We ran r2SCAN on Zn$_3$CdMg$_3$O$_7$ in R3m (-1.2% biaxial strain parallel to (0001)) and found that its calculated minimum vertical band gap is 0.950 eV.

When LaBiAl2O6 in P-3m1 is calculated with MACE-MPA-0 (machine-learned potential), the mean atomic volume is 13.4 Å3/atom.

When Bi$_4$Sb$_2$S$_3$ in P$\bar{3}$m1 is calculated with TM, the orientationally averaged effective hole mass (harmonic average) is 0.222 m₀.

We ran PET-OMAD-S (machine-learned potential) on InGaZnO4 in R3m (+4.5% shear strain between [0001] and [11-20]) and found that its E(ε) − E(0) is 4.383 meV per atom and its τ is 2.706 GPa.

When aluminum nitride (0001) contacted by Sc$_3$Si$_5$ is calculated with r2SCAN with HSE06 band edges (remark: this method failed its lab check), the E$_c$ − E$_F$ at the interface is 2.62 eV and the E$_F$ − E$_v$ at the interface is 2.98 eV.

We ran r2SCANh on In$_2$GeS in I$\bar{4}$2d and found that its calculated minimum direct band gap is 0.80 eV, its calculated band-gap energy (incl. SOC) is 0.79 eV, its ρ is 5.03 g/cm³ and its E$_{hull}$ (compound itself excluded from the hull) is 12 meV per atom.

We ran r2SCAN on Fe$_2$CaP$_2$(001) surface in I4/mmm (terminated by Ca over P) and found that its WF is 2.93 eV.

When Be$_2$NpSi$_2$ in P4/nmm is calculated with r2SCAN, the absolute local spin moment on Np including SOC is 3.34 μ_B and the total spin magnetic moment with spin-orbit coupling is 3.77 μB per formula unit.

When Zn$_2$CuTlBr$_6$ in C2/c is calculated with r2SCAN+rVV10, the mean atomic volume is 30.8 Å3/atom.

We ran r2SCAN+rVV10 on NpLi$_2$Rb$_2$Te$_4$ in C2/m and found that its mean atomic volume is 33.2 Å3/atom.

When Al$_4$InAg$_3$La$_2$ in P$\bar{4}$m2 is calculated with r2SCAN, the ρ × λ (worst axis) is 29.0 ×10⁻¹⁶ Ω m².

We ran SevenNet-l3i5 (machine-learned potential) on VWRuC in P-6m2 and found that its lowest zone-centre optic mode frequency (negative when imaginary) is 37.05 cm⁻¹.